Calculated properties

With HSE06+D3, we obtain for CaBiO₂Cl (No. 62) a formation energy of -2.11 eV/atom.
Calculations on Ge/AlAs0.4375P0.5625 on GaAs(110) with HSE06+SOC (remark: this method failed a lab check: barrier for electrons) yield an electron barrier from the first layer into the second of -0.154 eV.
With HSE06+SOC, we obtain for Sn₅TeS₄ (No. 12) a undoped Seebeck coefficient (300 K) of -15 μV/K, a undoped Seebeck coefficient (600 K) of 7 μV/K and a undoped Seebeck coefficient (900 K) of 12 μV/K.
Calculations on a 2D sheet of BiSb₃SeTe₅ (No. 8) (1-layer) with LDA (remark: doubtful) yield a surface electron affinity of 4.34 eV.
With r2SCAN, we obtain for Zr substituting for Ti (site 3 of 3) in PbTi3O7 (P21/m) (1 in 12) a lattice constant a of 6.657 Å, a lattice constant b of 3.819 Å, a lattice constant c of 10.81 Å, a mean distance from the doped site to its 6 nearest neighbours of 2.094 Å and a change in volume per atom of 1.721 %.
Calculations on YIrFeB2 (I-4m2) with r2SCAN yield a density of states within about 0.2 eV of the Fermi level of 0.356 states/eV per atom.
Calculations on NiFe₂GaTe₂ (No. 194) with r2SCAN yield a calculated band gap of 0.00 eV.
With r2SCAN+U, we obtain for FrCrMo₂O₈ (No. 164) a nearest neighbours (Mo–O) of 1.73 Å, a nearest neighbours (Cr–O) of 1.96 Å and a nearest neighbours (Fr–O) of 3.36 Å.
With r2SCAN, we obtain for NbV₃W (No. 12) a field gradient Vzz (Nb) of 4.28 ×10²¹ V/m², a field gradient's asymmetry (Nb) of 0.23, a quadrupole coupling size (Nb) of 33.1 MHz, a highest NQR line (Nb) of 5.49 MHz, a field gradient Vzz (W) of -5.81 ×10²¹ V/m² and a field gradient's asymmetry (W) of 0.74.
Calculations on BaZrWN₄ (110) (No. 11) (thickness t = 8.0 Å) with HSE06 yield a mean distance to the nearest neighbour of 1.996 Å, a distance between the film's outermost nuclei of 7.618 Å and a shortest distance between two atoms of 1.805 Å.
Calculations on MgRh₂PdB (No. 123) with r2SCAN yield a formation energy of -0.43 eV/atom.
Calculations on Os replacing In in a-InGaZnO₄ with HSE06 (remark: this method missed its lab check; a learned potential made the glass) yield a standard deviation over sites of the vertical level above valence band (charge +3 to +2) of 0.31 eV, a standard deviation over sites of the vertical level above valence band (charge +1 to +2) of 0.40 eV and a standard deviation over sites of the vertical level above valence band (charge 0 to +1) of 0.42 eV.